{"formula": "calcium gold nitride Ca₆AuN", "sg": "C2/m, no. 12", "xc": "r2SCAN+rVV10", "rigid-layer exfoliation energy [meV Å⁻²]": 67.6, "d_interlayer (bulk) [Å]": 5.66, "distance of closest approach between atoms of different layers [Å]": 3.97}